{"compound": "orthorhombic Sn4GePI", "space_group": "Fdd2, #43", "system": "temperature: 300", "method": "Boltzmann equation in the hybrid HSE06", "average phonon linewidth as a percentage of frequency at 300 K from a BTE calculation at the HSE06 level [%]": 9.19}